| Formula | Method | Remark | Electron injection barrier [eV] | Hole injection barrier [eV] |
|---|---|---|---|---|
| Zr₂Rh contact on InGaAs₂(110) | r²SCAN with HSE06 band edges | this method failed its lab check | -0.26 | 0.78 |
| Pbcn W2C(101) on P-1 Fe3Al2Si3(001) | r²SCAN+rVV10 with HSE06 band edges | this method failed a lab check: a barrier's change between two metals on one substrate | 0.843 | 0.162 |
| CoSi contact on Cd₂SeTe(001) | r²SCAN with HSE06 band edges | this method failed a lab check: a barrier's change between two contacts on one III–V crystal; this method failed a lab check: a barrier's change between two nitrides or other such compounds on Si or Ge | 0.08 | 1.02 |
| TiB₂ contact on AlGaN₂(101̄0) | r²SCAN with HSE06 band edges | this method failed its lab check | 1.83 | 2.35 |